Computed values

ordered AlAs<sub>0.5</sub>Sb<sub>0.5</sub> in R3m by rVV10 => volume of the conventional unit cell (hexagonal axes, 12 atoms) 327.3 Å³
Li<sub>3</sub>Ga<sub>3</sub>SSe<sub>5</sub> in Cm by r2SCAN+D3(BJ) => unit cell volume (24 atoms) 529.5 Å³
potassium copper oxide KCuO<sub>3</sub> in Pm-3m by DFT (r2SCAN) => volume of the unit cell (5 atoms) 58.10 Å³
ZrNbSiC in P-6m2 by HISS => volume of the conventional unit cell 117.1 Å³, number of atoms in the cell 8, volume per atom 14.64 Å³
Ge4SSe2Te in Pm by r2SCAN+rVV10 => unit cell volume 194.4 Å³, number of atoms in the cell 8, volume per atom 24.30 Å³
Au<sub>5</sub>In intermetallic in P-62m by MS-B86bl => unit-cell volume 105.9 Å³, number of atoms in the cell 6
WRu<sub>2</sub>Cu intermetallic in Pmmm by optB88-vdW => cell volume V 55.92 Å³, number of atoms in the cell 4
nickel palladium germanide NiPd<sub>3</sub>Ge<sub>4</sub> in P2<sub>1</sub>/m by DFT (r2SCAN) => unit-cell volume (16 atoms) 247.4 Å³, volume per atom 15.46 Å³
MoCl3Br in Immm by rVV10 => volume of the unit cell 487.7 Å³, number of formula units Z 4, volume per atom 24.38 Å³
uranium osmium boride U<sub>4</sub>Os<sub>7</sub>B<sub>6</sub> in Im-3m by DFT (r2SCAN) => unit-cell volume 469.2 Å³, number of formula units Z 2, volume per atom 13.80 Å³
AuGaSTe in I2<sub>1</sub>2<sub>1</sub>2<sub>1</sub> by DFT (r2SCAN) => cell volume V 407.3 Å³, number of atoms in the cell 16
ordered PdSe<sub>1.75</sub>S<sub>0.25</sub> in P3m1 by r2SCAN+D3(BJ) => cell volume V (12 atoms) 233.1 Å³, volume per atom 19.43 Å³
La<sub>4</sub>GeP<sub>2</sub>Se in P-1 by DFT-PBEsol => cell volume 440.9 Å³, number of atoms in the cell 16
C4H14F2CoN2O6 in P21/c by HISS => unit-cell volume (58 atoms) 493.8 Å³
HfO2 in Pca21 by DFT (r2SCAN) => volume of the conventional unit cell (Z = 4) 133.0 Å³
copper cadmium indium selenide CuCd<sub>2</sub>InSe<sub>4</sub> in Cm by DFT-PBEsol => cell volume 416.2 Å³, number of atoms in the cell 16